When PdYSi2 [Cmcm] is calculated with r²SCAN, the permittivity at 633 nm (ε1) is -0.05 and the permittivity at 633 nm (ε2) is 16.
When Ga4AuCu3Sr2 [P-4m2] is calculated with r²SCAN, the permittivity at 633 nm (ε1) is -15 and the permittivity at 633 nm (ε2) is 13.
When AgMg11Ba [C2/m] is calculated with r²SCAN, the permittivity at 633 nm (ε1) is -23 and the permittivity at 633 nm (ε2) is 16.
When MgCa2Sr [P4/mmm] is calculated with r²SCAN, the permittivity at 633 nm (ε1) is -9.7 and the permittivity at 633 nm (ε2) is 5.5.